DFT results

| Crystal | Space group | Case | Method | Remark | Maximum zone-center phonon frequency (no LO-TO splitting) [cm⁻¹] |
|---|---|---|---|---|---|
| BaCa2S3 | P-3m1 | - | r2SCAN+rVV10 | without LO-TO splitting | 307 |
| Mg2GeSe4 | I-42m | - | HSE06 hybrid DFT | without LO-TO splitting | 296 |
| B2 RhAl | - | (110) biaxial strain, ε = -3% | DFT-LDA | without LO-TO splitting | 362 |
| Y3In3ZrTe8 (yttrium indium zirconium telluride) | R-3m | - | r2SCAN+rVV10 | without LO-TO splitting | 193 |